Calculated properties

[mTASK] Na2UO4 in Pbam: directional harmonic mean hole mass ⟨1/mh*⟩⁻¹ = 3.110 mₑ
[HSE06] AuGaSe2 in I-42d (remark: doubtful: the gap is so narrow that the bands may be inverted): directional harmonic mean hole mass ⟨1/mh*⟩⁻¹ = 0.079 mₑ
[SCAN+rVV10] C18H12 in C2/c, under an applied pressure of 2 GPa: directional harmonic mean hole mass ⟨1/mh*⟩⁻¹ = 1.606 mₑ
[WC] BaP2S8Ti in P-3: directional harmonic mean hole mass ⟨1/mh*⟩⁻¹ = 0.976 mₑ
[PBEsol] BrCl4IRb2Se in I4mm (remark: doubtful): directional harmonic mean hole mass ⟨1/mh*⟩⁻¹ = 1.107 mₑ
[TM] LiLa2AuO2Te2 in P-4m2, on the lattice of LiLa2AuO2Se2: directional harmonic mean hole mass ⟨1/mh*⟩⁻¹ = 0.350 mₑ
[r2SCAN] ordered Hf0.5Zr0.5O2 in P-4m2, +2.4% (001) biaxial strain, out-of-plane dimension fixed (remark: doubtful): directional harmonic mean hole mass ⟨1/mh*⟩⁻¹ = 1.395 mₑ
[r2SCAN+D4] CaMg2S3 in Immm: directional harmonic mean hole mass ⟨1/mh*⟩⁻¹ = 0.572 mₑ
[r2SCAN] AsBrTe in P3m1: directional harmonic mean hole mass ⟨1/mh*⟩⁻¹ = 0.721 mₑ
[r2SCAN+rVV10] Lu3TeSe2H3 in R32: directional harmonic mean hole mass ⟨1/mh*⟩⁻¹ = 0.200 mₑ
[PBEsol] Ca5MgTe5S in Cm, +1.5% biaxial strain in the (100) plane: directional harmonic mean hole mass ⟨1/mh*⟩⁻¹ = 0.350 mₑ, strain-induced change in total energy = 2.840 meV/atom, average in-plane normal stress (+ tensile, − compressive) = 1.092 GPa
[MS1] Al2BiO8Sb in Immm: directional harmonic mean hole mass ⟨1/mh*⟩⁻¹ = 1.361 mₑ
[PBEsol] CaSn2Te3 in Immm (remark: doubtful): directional harmonic mean hole mass ⟨1/mh*⟩⁻¹ = 0.094 mₑ
[SCAN] ordered Ga0.5Al0.5P0.5Sb0.5 in Pmc21: directional harmonic mean hole mass ⟨1/mh*⟩⁻¹ = 0.218 mₑ
[r2SCAN] AgScSe4Zr in Imma: directional harmonic mean hole mass ⟨1/mh*⟩⁻¹ = 0.311 mₑ
[r2SCAN+D3(BJ)] C6H2Cl2O4 in P21/c, under an applied pressure of 6 GPa: directional harmonic mean hole mass ⟨1/mh*⟩⁻¹ = 2.077 mₑ